First-principles data

According to RPBE, Ca7Pb3O2 (010) [Cmmm] has a DFT-RPBE adsorption energy E_ads of N of 0.47 eV.